First-principles data

formula & space group & case & theory & remark & result & lab value \\
\hline
C6H7CdI2NO & P-1 & - & r2SCAN+rVV10 & - & nearest neighbours (H–C) 1.08 Å; nearest neighbours (N–O) 1.33 Å; nearest neighbours (C–C) 1.37 Å; nearest neighbours (Cd–O) 2.28 Å; nearest neighbours (Cd–I) 2.74 Å & - \\
B2LaTi2 & I4/mmm & - & MACE-MPA-0 (machine-learned potential) & - & volume 16.9 Å³ per atom & - \\
HfTaCo2 & Cmcm & - & r2SCAN & - & site moments (Hf) -0.10 μB; site moments (Ta) 0.18 μB; site moments (Co) 1.55 μB & - \\
Cmcm ScGe(001) on P63mc GaN(10-10) & - & - & r2SCAN+rVV10 with HSE06 band edges & this method failed a lab check: a barrier's change between two metals on one substrate & electron barrier 0.650 eV; hole barrier 2.55 eV & - \\
Ca3Ni2O7 & Cmc21 & - & r2SCAN & - & bulk modulus 155 GPa & - \\
Mg3NiY & P21/m & - & r2SCAN & - & shear modulus 21.0 GPa; Young's modulus 55.6 GPa; Poisson ratio 0.32; density 3.45 g/cm³; hydrostatic bulk modulus 52.2 GPa; universal anisotropy index 2.9 & - \\
Pd12PtSb3 & P4/mmm & - & r2SCAN & - & calculated band gap 0.00 eV & - \\
CuO3Pd & P-1 & - & r2SCAN shifted to the HSE06 gap & - & refractive index at long wavelengths 3.14; electronic permittivity 9.85; refractive index at 589 nm 3.62; birefringence at long wavelengths 0.053; birefringence at 589 nm 0.061; onset of direct absorption at 1 per μm 2.50 eV & - \\
Ba3LaS6Sc & R-3c & - & r2SCAN+rVV10 & - & energy above hull 0.0 meV/atom; cohesive energy 5.54 eV/atom; density 4.37 g/cm³ & - \\
OZn & Pnma & (001) surface, 13.0 Å thick layer & HLE16 & - & surface electron affinity 4.02 eV & OZn (wurtzite, P63mc): surface electron affinity = 4.35 eV \\
CuHfScZn & P4mm & - & PBEsol & - & volume 17.0 Å³ per atom & - \\
film of I-42d CdSiAs2(110) on I-42d MgGeP2(110) & - & - & HSE06 & not checked against measurements & valence offset (film less substrate) 0.60 eV; conduction offset (film less substrate) -0.02 eV & - \\
ordered Hf0.75Ti0.25Se2 & R-3m & - & HSE06 & - & calculated band gap 0.69 eV & - \\
In5Rh2 & C2/m & - & r2SCAN & - & resistivity times mean free path along worst axis 32.4 ×10⁻¹⁶ Ω m² & - \\
amorphous Al0.63P0.3Si0.07O1.83 & - & - & r2SCAN & a learned potential made the glass & static dielectric constant 6.093 & - \\
Al2SiSe & I-42d & - & rev-vdW-DF2 & - & magnetic moment 0.00 μB per atom & - \\
Ag2Ba5Sn & I4/mcm & - & r2SCAN & - & field gradient Vzz (Ag) -6.52 ×10²¹ V/m²; field gradient's asymmetry (Ag) 0.84; field gradient Vzz (Sn) 0.67 ×10²¹ V/m²; field gradient's asymmetry (Sn) 0.00 & - \\
Cd6RhO8 & Fm-3m & - & r2SCAN & - & states at the Fermi level 0.22 per eV per atom & - \\
Co3IrPd4 & P4mm & - & r2SCAN & - & largest atomic moment 2.21 μB; magnetisation 0.91 T; size of the spin polarisation at Fermi level 43 %; lead of parallel spins over the best other order 15 meV per magnetic atom & - \\
MoS2SeTeTi & P3m1 & (1+1) SL & LDA & - & density of states within about 0.4 eV of the Fermi level 0.354 states/eV per atom & - \\
Mg6NSb2 & Fm-3m & - & r2SCAN & - & colour CIELAB (L*) 73; colour CIELAB (a*) 8; colour CIELAB (b*) -4; colour CIELAB (C*) 9 & - \\
Br8Cs6Ra & R-3 & - & HSE06 & - & calculated least direct gap 5.30 eV; calculated band gap with spin-orbit coupling 5.10 eV; calculated least direct gap with spin-orbit coupling 5.13 eV & - \\
NPdTa3 & Cmcm & - & r2SCAN & - & elastic constant (C44) 33.5 GPa; elastic constant (C55) 87.9 GPa; elastic constant (C66) 128 GPa & - \\
Na3IrH6 & Pnma & - & r2SCAN & without LO-TO splitting & highest zone-center phonon 2142 cm⁻¹ & - \\